r²SCAN+rVV10 run on CuZn₂AlSe₄ (No. 82) finished: net magnetization = 0.00 μB per atom
WC run on RhNi₇ (No. 225) finished: net magnetization = 0.68 μB per atom
r2SCAN run on Ag₃Cd₂GeO₆ (No. 12) finished: net magnetization = 0.00 μB per atom
OFR2 run on HfMnAuRh (F-43m) finished: net magnetization = 1.13 μB per atom
r²SCAN+U run on Ni₁₅O₁₆ (No. 166) finished: net magnetization = 0.00 μB per atom
r2SCAN run on TiMn₂ (No. 194) finished: net magnetization = 0.00 μB per atom
r2SCAN run on CeMgGeH (P4/nmm) finished: net magnetization = 0.25 μB per atom
r²SCAN+SOC run on HfZrRuCo (No. 216), (110)-oriented surface, d_slab = 4.5 Å finished: net magnetization = 0.06 μB per atom
r2SCAN run on CoNiFeCu (No. 25), biaxially strained by -1.5% in the (001) plane finished: net magnetization = 1.29 μB per atom
r2SCAN run on MgB₂C₂ (No. 64) finished: net magnetization = 0.00 μB per atom
PBEsol run on SrCrF4 (I4/mcm), spins alternating (101) planes finished: net magnetization = 0.00 μB per atom
HSE06 run on beta-cristobalite-type germanium(IV) oxide (No. 122) finished: net magnetization = 0.00 μB per atom
r²SCAN+D3(BJ) run on CuC4N2H4Cl2 (C2/m), sheet, 2 layers finished: net magnetization = 0.08 μB per atom
r²SCAN+U run on MgNi₂TeO₆ (No. 14) finished: net magnetization = 0.00 μB per atom
r²SCAN+U run on PaUTi₂O₈ (No. 1) finished: net magnetization = 0.00 μB per atom
r2SCAN run on CaPdIrO6 (P-31c) finished: net magnetization = 0.00 μB per atom